Computed values

Crystal & Space group & System & Method & Mean voltage of filling it with Li [V] & Capacity on filling it with Li [mAh/g] \\
\hline
triclinic silver manganese fluoride (AgMnF6) & P-1 & element: Li & r2SCAN+U & 5.24 & 94 \\